Calculations on rhombohedral Sr4NiO6 (strontium nickel oxide) in R-3c, no. 167 with r2SCAN+U yield an average on-site force constant of Sr of 137 N/m, an average on-site force constant of Ni of 428 N/m and an average on-site force constant of O of 144 N/m.
With r2SCAN, we obtain for orthorhombic Ba2Ga2O5 (barium gallium oxide) in Imma, no. 74 an energy above the hull (EAH) of 100 meV per atom, an atomisation energy per atom of 5.13 eV/atom and a density ρ of 6.31 g cm⁻³.
With r2SCAN, we obtain for the (102) surface plane of tetragonal Ga2Ge2Ir2OsZn in P-4n2, no. 118 (remark: may be polar) a surface energy σ of 1.77 J/m^2.
With r2SCAN, we obtain for melt-quenched amorphous Co0.83Nb0.12Ta0.05 (remark: a learned potential made the glass; some cells are partly ordered) a phonon heat capacity C_v(500 K) in the harmonic approximation of 0.351 J g⁻¹ K⁻¹ and a phonon heat capacity C_v(600 K) in the harmonic approximation of 0.354 J g⁻¹ K⁻¹.